Task: estimate the r2SCAN+rVV10 result for amorphous Ge23Si11Se40S26 (remark: a learned potential made the glass).
Answer: volumetric mass density 3.364 g/cm^3, E-modulus 14.113 GPa, mean coordination 2.673, mean bond length 2.293 Å and formation energy -0.320 eV per atom

Task: estimate the r2SCAN+rVV10 result for tetragonal BaAg2SiTe4 in I-42m, #121.
Answer: ρ_calc 5.88 g/cm^3, decomposition energy ΔEd (compound minus competing phases) 16 meV/atom and cohesive energy 3.54 eV per atom

Q: What does r²SCAN give for non-crystalline TiZrN (atomic ratio Ti:Zr:N = 42:22:36) (remark: a learned potential made the glass)?
A: The volumetric mass density is 5.423 g/cm^3, the mean coordination is 10.01, the mean bond length is 2.662 Å and the formation energy is -1.160 eV per atom.

Task: estimate the r²SCAN result for cubic Na3SbS4 in I-43m, #217 (remark: elastically unstable).
Answer: ρ_calc 2.87 g/cm^3